Simulation summary

r²SCAN+U run on K₂Fe₄Cm₂O₁₁ (space group Cmmm, #65) finished: E_hull = 29 meV/atom, density of states at the Fermi energy = 0.15 per eV per atom, Sommerfeld constant without mass enhancement = 0.42 ×10⁻⁴ k_B/K per atom, density = 7.00 g/cc, net magnetisation = 0.00 μB per formula unit, heat of formation with spin-orbit effects included = -2.166 eV atom⁻¹
r2SCAN run on Zn₄PtRh (space group C2/m, #12) finished: E_hull = 44 meV/atom, cohesive energy Ec = 3.27 eV atom⁻¹, density of states at the Fermi energy = 0.28 per eV per atom, Sommerfeld constant without mass enhancement = 3.96 mJ/(mol K²), density = 11.21 g/cc, heat of formation with spin-orbit effects included = -0.420 eV atom⁻¹
r2SCAN run on PdMg₃La (space group P2₁/m, #11) finished: E_hull = 47 meV/atom, cohesive energy Ec = 3.03 eV atom⁻¹, density of states at the Fermi energy = 0.46 per eV per atom, Sommerfeld constant without mass enhancement = 5.45 mJ/(mol K²), density = 4.43 g/cc
r²SCAN+rVV10 run on SnIn₂YSe₄ (space group P2/m, #10) finished: E_hull = 126 meV/atom, cohesive energy Ec = 3.94 eV atom⁻¹, density of states at the Fermi energy = 0.30 per eV per atom, Sommerfeld constant without mass enhancement = 5.68 mJ/(mol K²), density = 5.82 g/cc, heat of formation with spin-orbit effects included = -0.950 eV atom⁻¹
r2SCAN run on Fe₆MgSc₁₂ (space group Im3̄, #204) finished: E_hull = 127 meV/atom, cohesive energy Ec = 4.06 eV atom⁻¹, density of states at the Fermi energy = 0.99 per eV per atom, Sommerfeld constant without mass enhancement = 44.3 mJ/(mol K²), density = 3.90 g/cc
r²SCAN+rVV10 run on Cu3SbTe4 (space group I-42m) finished: E_hull = 28 meV/atom, cohesive energy Ec = 3.21 eV atom⁻¹, density of states at the Fermi energy = 0.25 per eV per atom, Sommerfeld constant without mass enhancement = 4.80 mJ/(mol K²), density = 6.23 g/cc, heat of formation with spin-orbit effects included = -0.061 eV atom⁻¹
r2SCAN run on Y7Co2Bi2 (space group Imm2) finished: E_hull = 96 meV/atom, cohesive energy Ec = 4.29 eV atom⁻¹, density of states at the Fermi energy = 0.62 per eV per atom, Sommerfeld constant without mass enhancement = 16.2 mJ/(mol K²), density = 6.34 g/cc, heat of formation with spin-orbit effects included = -0.382 eV atom⁻¹
r2SCAN run on CrNiRu (space group P21/m) finished: E_hull = 88 meV/atom, cohesive energy Ec = 4.72 eV atom⁻¹, density of states at the Fermi energy = 0.86 per eV per atom, Sommerfeld constant without mass enhancement = 6.09 mJ/(mol K²), density = 9.59 g/cc
r2SCAN run on AlPd₉Mn₂ (space group P4/mmm, #123) finished: E_hull = 17 meV/atom, cohesive energy Ec = 4.36 eV atom⁻¹, density of states at the Fermi energy = 0.78 per eV per atom, Sommerfeld constant without mass enhancement = 22.0 mJ/(mol K²), density = 10.29 g/cc
r2SCAN run on Mg4Zn3Sn (space group P4/mmm) finished: E_hull = 134 meV/atom, cohesive energy Ec = 1.87 eV atom⁻¹, density of states at the Fermi energy = 0.34 per eV per atom, Sommerfeld constant without mass enhancement = 6.32 mJ/(mol K²), density = 4.53 g/cc, heat of formation with spin-orbit effects included = -0.056 eV atom⁻¹
r2SCAN run on InPd₁₂Sb₃ (space group P4/mmm, #123) finished: E_hull = 35 meV/atom, cohesive energy Ec = 4.11 eV atom⁻¹, density of states at the Fermi energy = 0.47 per eV per atom, Sommerfeld constant without mass enhancement = 17.6 mJ/(mol K²), density = 11.28 g/cc, heat of formation with spin-orbit effects included = -0.404 eV atom⁻¹
r2SCAN run on AgAl (space group Pmmn) finished: E_hull = 0.0 meV/atom, cohesive energy Ec = 3.27 eV atom⁻¹, density of states at the Fermi energy = 0.21 per eV per atom, Sommerfeld constant without mass enhancement = 0.98 mJ/(mol K²), density = 6.85 g/cc
r2SCAN run on Y₂La₇ (space group P6̄2m, #189) finished: E_hull = 36 meV/atom, cohesive energy Ec = 3.94 eV atom⁻¹, density of states at the Fermi energy = 1.28 per eV per atom, Sommerfeld constant without mass enhancement = 27.09 mJ/(mol K²), density = 5.72 g/cc
r2SCAN run on AgCu₄Gd (space group F4̄3m, #216) finished: E_hull = 0.0 meV/atom, cohesive energy Ec = 3.94 eV atom⁻¹, density of states at the Fermi energy = 0.46 per eV per atom, Sommerfeld constant without mass enhancement = 6.42 mJ/(mol K²), density = 9.58 g/cc
r2SCAN run on Al₂PtCo (space group Fm3̄m, #225) finished: E_hull = 0.0 meV/atom, cohesive energy Ec = 5.23 eV atom⁻¹, density of states at the Fermi energy = 0.20 per eV per atom, Sommerfeld constant without mass enhancement = 1.88 mJ/(mol K²), density = 9.70 g/cc, heat of formation with spin-orbit effects included = -0.824 eV atom⁻¹
r2SCAN run on AlPt₉V₂ (space group P4/mmm, #123) finished: E_hull = 3 meV/atom, cohesive energy Ec = 5.94 eV atom⁻¹, density of states at the Fermi energy = 0.61 per eV per atom, Sommerfeld constant without mass enhancement = 17.2 mJ/(mol K²), density = 17.65 g/cc, heat of formation with spin-orbit effects included = -0.579 eV atom⁻¹
r2SCAN run on MoW (space group P1̄, #2) finished: E_hull = 9 meV/atom, cohesive energy Ec = 6.80 eV atom⁻¹, density of states at the Fermi energy = 0.44 per eV per atom, Sommerfeld constant without mass enhancement = 2.08 mJ/(mol K²), density = 14.72 g/cc, heat of formation with spin-orbit effects included = 0.009 eV atom⁻¹
r2SCAN run on Ga₅Ni₂Ti₄ (space group P2/m, #10) finished: E_hull = 60 meV/atom, cohesive energy Ec = 4.33 eV atom⁻¹, density of states at the Fermi energy = 0.43 per eV per atom, Sommerfeld constant without mass enhancement = 11.0 mJ/(mol K²), density = 6.70 g/cc
r2SCAN run on Ir₂Mg₂Si (space group C2/c, #15) finished: E_hull = 0.0 meV/atom, cohesive energy Ec = 5.10 eV atom⁻¹, density of states at the Fermi energy = 0.18 per eV per atom, Sommerfeld constant without mass enhancement = 2.10 mJ/(mol K²), density = 8.92 g/cc, heat of formation with spin-orbit effects included = -0.618 eV atom⁻¹
r2SCAN run on Pt₄Ni₃Sb (space group I4/mmm, #139) finished: E_hull = 60 meV/atom, cohesive energy Ec = 5.05 eV atom⁻¹, density of states at the Fermi energy = 0.90 per eV per atom, Sommerfeld constant without mass enhancement = 16.88 mJ/(mol K²), density = 15.73 g/cc, heat of formation with spin-orbit effects included = -0.129 eV atom⁻¹
r2SCAN run on Ag₄Mg₈Sr (space group I4/mmm, #139) finished: E_hull = 23 meV/atom, cohesive energy Ec = 2.23 eV atom⁻¹, density of states at the Fermi energy = 0.48 per eV per atom, Sommerfeld constant without mass enhancement = 14.6 mJ/(mol K²), density = 4.23 g/cc
r2SCAN run on NiMg (space group Pm3̄m, #221) finished: E_hull = 57 meV/atom, cohesive energy Ec = 3.27 eV atom⁻¹, density of states at the Fermi energy = 0.31 per eV per atom, Sommerfeld constant without mass enhancement = 1.46 mJ/(mol K²), density = 5.02 g/cc
r2SCAN run on GaCo₃Mn₂ (space group Cmmm, #65) finished: E_hull = 45 meV/atom, cohesive energy Ec = 4.08 eV atom⁻¹, density of states at the Fermi energy = 0.43 per eV per atom, Sommerfeld constant without mass enhancement = 6.06 mJ/(mol K²), density = 8.36 g/cc
r2SCAN run on La8CoRuIr2 (space group P2/m) finished: E_hull = 47 meV/atom, cohesive energy Ec = 5.13 eV atom⁻¹, density of states at the Fermi energy = 0.73 per eV per atom, Sommerfeld constant without mass enhancement = 20.8 mJ/(mol K²), density = 7.07 g/cc, heat of formation with spin-orbit effects included = -0.387 eV atom⁻¹
r2SCAN run on NbCrN (space group P4/nmm, #129) finished: E_hull = 70 meV/atom, cohesive energy Ec = 5.73 eV atom⁻¹, density of states at the Fermi energy = 0.41 per eV per atom, Sommerfeld constant without mass enhancement = 2.88 mJ/(mol K²), density = 7.78 g/cc
r2SCAN run on Au₂AgCa₂ (space group P4/mbm, #127) finished: E_hull = 22 meV/atom, cohesive energy Ec = 3.44 eV atom⁻¹, density of states at the Fermi energy = 0.32 per eV per atom, Sommerfeld constant without mass enhancement = 3.80 mJ/(mol K²), density = 8.18 g/cc, heat of formation with spin-orbit effects included = -0.666 eV atom⁻¹
r2SCAN run on Mn₈MoZr₃ (space group P1, #1) finished: E_hull = 73 meV/atom, cohesive energy Ec = 4.10 eV atom⁻¹, density of states at the Fermi energy = 0.87 per eV per atom, Sommerfeld constant without mass enhancement = 24.6 mJ/(mol K²), density = 7.04 g/cc
r2SCAN run on Pd₃BaH₆ (space group R3, #146) finished: E_hull = 21 meV/atom, cohesive energy Ec = 3.14 eV atom⁻¹, density of states at the Fermi energy = 0.20 per eV per atom, Sommerfeld constant without mass enhancement = 4.7 mJ/(mol K²), density = 6.38 g/cc
r2SCAN run on Al₃Ga₂Sr₂ (space group C2/m, #12) finished: E_hull = 89 meV/atom, cohesive energy Ec = 3.19 eV atom⁻¹, density of states at the Fermi energy = 0.40 per eV per atom, Sommerfeld constant without mass enhancement = 6.65 mJ/(mol K²), density = 3.72 g/cc
r2SCAN run on OsAgCa₂O₆ (space group R3, #146) finished: E_hull = 14 meV/atom, cohesive energy Ec = 5.07 eV atom⁻¹, density of states at the Fermi energy = 0.40 per eV per atom, Sommerfeld constant without mass enhancement = 9.4 mJ/(mol K²), density = 5.88 g/cc, heat of formation with spin-orbit effects included = -1.858 eV atom⁻¹
r2SCAN run on Sn₆Mn₆Tb (space group P6/mmm, #191) finished: E_hull = 5 meV/atom, density of states at the Fermi energy = 0.62 per eV per atom, Sommerfeld constant without mass enhancement = 19.1 mJ/(mol K²), density = 7.79 g/cc, total moment (4f moments not included) = 20.90 μB per formula unit, heat of formation with spin-orbit effects included = -0.193 eV atom⁻¹
r2SCAN run on ZnCu₂La₃ (space group P4/mmm, #123) finished: E_hull = 39 meV/atom, cohesive energy Ec = 3.69 eV atom⁻¹, density of states at the Fermi energy = 0.85 per eV per atom, Sommerfeld constant without mass enhancement = 12.00 mJ/(mol K²), density = 6.75 g/cc